Computed values

Compound, Symmetry, Case, Functional, Result
Ca5 Cu2 Ir2 O12, No. 1, -, r2SCAN+U, distance between the nearest iridium and oxygen atoms 1.89 Å; distance between the nearest copper and oxygen atoms 1.94 Å; distance between the nearest calcium and oxygen atoms 2.28 Å
Ra2Pd2Au, Cmcm, -, r2SCAN meta-GGA, density ρ 9.40 g cm⁻³; energy above the convex hull of competing phases 39 meV per atom; energy of cohesion 3.46 eV/atom; electronic density of states at the Fermi level N(E_F) 0.44 per eV per atom
Cu5O4F, Pma2, -, r2SCAN meta-GGA, largest atom-resolved magnetic moment 0.62 μ_B; J_s 0.00 T; abs(P(E_F)) 0.00 %; energy of the lowest non-ferromagnetic order relative to the ferromagnetic state -30 meV per magnetic atom
Ca3 Cd2 P4, No. 12, -, HSE06 hybrid DFT, lowest zone-centre optic mode frequency (negative when imaginary) 65.27 1/cm
3R-MoSe2, R3m, -0.75% uniaxial strain along [11-20], GFN1-xTB (tight binding), "E(ε) − E(0) 0.409 meV per atom; uniaxial stress (+ tensile, − compressive) -0.888 GPa"
Cl2 H1 Tl1, No. 140, -, r2SCAN+rVV10, 6s orbital population per Tl atom (occupied states) 1.9; normalized first moment of the occupied Tl 6s projected density of states about the VBM -3.20 eV; 6p orbital population per Tl atom (occupied states) 0.8; 1s orbital population per H atom (occupied states) 0.5; normalized first moment of the occupied H 1s projected density of states about the VBM -5.91 eV; 3p orbital population per Cl atom (occupied states) 5.4
Cl4 Cu2 K1 Tl1, No. 23, -, r2SCAN+rVV10, "a-axis hole mass m_h,a 1.4 m₀; b-axis hole effective mass 1.5 m₀; hole effective mass along c 2.4 m₀"
rhombohedral bismuth(III) iodide, -, "bismuth vacancy defect, in equilibrium with the host's decomposition products", r2SCAN+rVV10 with HSE06 band edges, "formation energy (charge +3, Fermi level at VBM) 2.66 eV; formation energy (charge +1, Fermi level at VBM) 2.66 eV; formation energy (charge 0, Fermi level at VBM) 3.62 eV; formation energy (charge -1, Fermi level at VBM) 4.59 eV; formation energy (charge -2, Fermi level at VBM) 6.07 eV; formation energy (charge -3, Fermi level at VBM) 7.15 eV"